Calculated properties

DFT (PBE) predicts that niobium zirconium tungsten nitride (NbZr2W3N6) (space group P3m1) has a cell volume V (12 atoms) of 130.9 Å³ and a volume per atom of 10.91 Å³. r2SCAN+rVV10 predicts that Ca4BiSbS (space group I4mm) has a cell volume V (14 atoms) of 434.1 Å³. DFT (PBEsol) gives platinum indium arsenide (Pt2InAs) (space group Pmn21) a cell volume V (Z = 2) of 141.6 Å³. DFT (r2SCAN) predicts that magnesium palladium bismuth antimonide (Mg2Pd4BiSb) (space group R-3m) has a cell volume V (hexagonal axes, 24 atoms) of 426.0 Å³ and a volume per atom of 17.75 Å³. DFT (LDA) gives Al2C3N6 (space group R-3c) a cell volume V (hexagonal axes, 66 atoms) of 683.0 Å³. hybrid DFT (HSE06) predicts that PbHfO3 (space group R3m) has a cell volume V (hexagonal axes, Z = 3) of 213.3 Å³ and a volume per atom of 14.22 Å³. DFT (r2SCAN) predicts that lithium magnesium gallium oxide (Li3Mg2Ga3O8) (space group R-3m) has a cell volume V (hexagonal axes) of 428.2 Å³ and a number of formula units Z of 3. PBE+U predicts that the Gd-Pt-Cd compound GdPt9Cd2 (space group P4/mbm) has a cell volume V (Z = 2) of 435.4 Å³. DFT (PBE) gives PbSi5Ge6 (space group C2) a cell volume V of 564.7 Å³, a number of atoms in the cell of 24 and a volume per atom of 23.53 Å³. PBE+D3(BJ) gives SnTaS2Se2 (space group P-6m2) a cell volume V (Z = 1) of 129.6 Å³. DFT (r2SCAN) predicts that SrLaPt8B2 (space group P6/mmm) has a cell volume V of 199.8 Å³ and a number of atoms in the cell of 12. DFT (PBE) predicts that cesium tungsten phosphide (CsW2P2) (space group I4/mmm) has a cell volume V (10 atoms) of 234.8 Å³ and a volume per atom of 23.48 Å³. r2SCAN+rVV10 gives tantalum aluminum fluoride (TaAl2F8) (space group C2/m) a cell volume V (22 atoms) of 344.8 Å³. DFT (r2SCAN) predicts that the Sc-Fe-Al compound ScFeAl (space group Amm2) has a cell volume V of 389.0 Å³, a number of atoms in the cell of 24 and a volume per atom of 16.21 Å³. DFT (r2SCAN) gives Al2Pt2CoFeHf2 (space group P-4m2) a cell volume V of 122.6 Å³ and a number of atoms in the cell of 8. DFT (r2SCAN) predicts that copper palladium oxide (CuPdO2) (space group Pmna) has a cell volume V (Z = 2) of 92.48 Å³.